Computed values

compound & symmetry & theory & efficiency of one zone of a flat lens at a wavelength of 365 nm [%] \\
\hline
PbZrO4 & I41/a & Meep, on r²SCAN+rVV10 with the gap of HSE06 & 43.8 \\